First-principles data

Crystal; Space group; Functional; Result
Mg2CdSeS2; Cmc21; r2SCAN+rVV10; "conventional cell volume (24 atoms) 584.9 Å³; volume per atom 24.37 Å³"
MgRh3O6; P2/m, monoclinic; r2SCAN; "volume of the unit cell 108.9 Å³; number of atoms in the cell 10"